Computed values

With r2SCAN meta-GGA, we obtain for FeCoAu2 (space group P4/mmm) an E_f of 0.15 eV per atom.